First-principles data

* Na3PuV2Se6 (C2/m): DFT (r2SCAN) magnitude of ms(Pu) with SOC 4.23 Bohr magnetons, magnitude of ms(V) with SOC 2.18 Bohr magnetons, total spin magnetic moment with spin-orbit coupling 8.86 μB per formula unit